Computed values

crystal, symmetry, theory, result
BaBi3, Pm-3m, r2SCAN+rVV10, cell volume V (4 atoms) 133.3 Å³
rhombohedral BaLaGaHfO6, R3, r2SCAN, "cell volume V (hexagonal axes, Z = 3) 393.9 Å³"
rhombohedral Zr5C4, R-3m, PBEsol, cell volume V (hexagonal axes) 382.1 Å³; number of formula units Z 3
body-centered cubic Nb, -, OFR2, cell volume V 35.70 Å³; number of atoms in the cell 2; volume per atom 17.85 Å³
SrPo6Te2, P4/nmm, PBEsol, cell volume V 642.1 Å³; number of atoms in the cell 18; volume per atom 35.67 Å³
orthorhombic Sr3Ag8, Immm, r2SCAN, cell volume V (Z = 2) 552.6 Å³; volume per atom 25.12 Å³
rhombohedral La3Hf4N3, R-3m, r2SCAN, cell volume V (hexagonal axes) 596.4 Å³; number of atoms in the cell 30
monoclinic MnRhB2P2, Pm, PBEsol, cell volume V 66.13 Å³; number of atoms in the cell 6
Li2NbTaO6, R3, MACE-MPA-0 (machine-learned potential), cell volume V (hexagonal axes) 350.7 Å³; number of formula units Z 3
Al2InGa3N6, P31m, PET-MAD-S 1.6 (machine-learned potential), cell volume V (12 atoms) 139.6 Å³; volume per atom 11.63 Å³
SrAg2Pd, Cmcm, PBEsol, cell volume V 341.0 Å³; number of atoms in the cell 16
FeAsO4, I41md, r2SCAN+U, cell volume V (Z = 4) 236.6 Å³; volume per atom 9.860 Å³